According to r2SCAN + SOC, CdZn4Se5 in R3m has an undoped thermopower at 900 K with ∇T along a of -514 μV K⁻¹ and a Seebeck coefficient along c at zero doping and T = 900 K of -783 μV K⁻¹. At the QSGW with the vertex level, double perovskite La2LiSbO6 shows a vertex-corrected QSGW band gap of 7.46 eV and a lowest direct QP bandgap (QSGW incl. vertex correction) of 7.75 eV. At the r²SCAN level, SnGa2Y2 in Cmmm shows a volume-normalised absorption cross-section of a small spherical particle in water over 400–700 nm of 15 μm²/μm³ and a volume-normalised absorption cross-section of a small spherical particle in water over 700–1350 nm of 5.3 μm²/μm³. At the r2SCAN+rVV10 level, GaAs(110) [F-43m] covered by BiFeO3(11-20) [R3c] shows a shortest interatomic distance across the interface of 1.86 Å. According to r2SCAN with HSE06 band edges, Lu vacancy in Lu2Ti4O11 in C2/c (remark: further charges may be stable) has a no-phonon line energy for electron trapping by the defect in charge state +1 of 3.16 eV, a lattice reorganization energy λ (e⁻ capture, initial q = +1) of 1.80 eV, a mean phonon energy E_ph for capture of an electron by the +1 charge state of 77 meV, a classical barrier for electron capture by multiphonon emission at a center of charge +1 of 0.26 eV, an emission peak energy for radiative electron capture in charge state +1 of 1.36 eV and a spectral width of the emission at T = 300 K (e⁻ capture, initial q = +1) of 0.92 eV. At the r²SCAN level, ScBaHS2 in P4/mmm shows a Sc quadrupolar coupling constant C_Q (absolute value) of 7.87 MHz, a Sc NQR frequency ν_NQR (highest line) of 1.69 MHz, an electric field gradient (EFG) V_zz at hydrogen nuclei of 0.72 ×10²¹ V/m², an electric field gradient asymmetry η at the hydrogen nucleus of 0.00, a H quadrupolar coupling constant C_Q (absolute value) of 0.050 MHz and a H NQR frequency ν_NQR (highest line) of 0.037 MHz. According to r²SCAN, AuPtLa2 in Amm2 has a formation enthalpy of -1.1 eV/atom. According to WC+SOC, LiBeZrAu in F-43m (remark: doubtful) has a hole effective mass (harmonic mean over directions) of 0.439 m_e. At the PET-MAD-S 1.6 (machine-learned potential) level, Ge4SPoTe2 in Fmm2 (remark: without LO-TO splitting) shows an ω_max(Γ) of 253 cm-1. According to r2SCAN + SOC, AuSnAs in C2 (remark: The undoped crystal's own electrons and holes change the coefficient by 10 μV/K or more up to 10¹⁹ per cm³ at 300 K, up to 10²⁰ at 600 K and up to 10²⁰ at 900 K, and the second set's often at heavier doping and lower temperature too. Those values, of which some even have their sign reversed, hang on the gap, and on giving electrons and holes the same relaxation time. r2SCAN usually makes a gap too narrow. HSE06 gives these bands a gap of 0.14 eV) has a S_undoped(300 K) with DOS scattering of 22 μV K⁻¹, a S_undoped(600 K) with DOS scattering of 17 μV K⁻¹ and a S_undoped(900 K) with DOS scattering of 15 μV K⁻¹. According to HSE06, K3IBr2 in P-3m1 has a calculated smallest direct band-gap energy E_g,dir of 4.85 eV, a calculated band gap including spin-orbit coupling of 4.51 eV and a calculated smallest same-k valence-to-conduction gap with SOC of 4.51 eV. At the r²SCAN level, AuMgSr4 in P21/m shows a formation enthalpy of -0.3 eV/atom. According to HSE06, ordered ScI0.5Br1.5 in C2/m has a calculated E_gap of 0.6 eV. At the r²SCAN level, Sn2PdRuMg2Li2 in P-4m2 shows a volume-normalised absorption cross-section of a small spherical particle in water over 400–700 nm of 27 μm²/μm³ and a volume-normalised absorption cross-section of a small spherical particle in water over 700–1350 nm of 6.4 μm²/μm³. At the r²SCAN level, Mn on the Ni site (MnNi) in nickel nitride in P6322 (1 out of 18) shows a cell parameter a of 4.584 Å, a c of 4.261 Å, an average nearest-neighbor distance at the 2-coordinate dopant site of 1.913 Å and a relative variation of the volume per atom of 1.111 %. At the r²SCAN level, RhCs4O5 in I4 shows a ΔE_hull of 26 meV atom⁻¹, an energy of cohesion of 3.44 eV/atom and a density ρ of 5.17 g cm⁻³.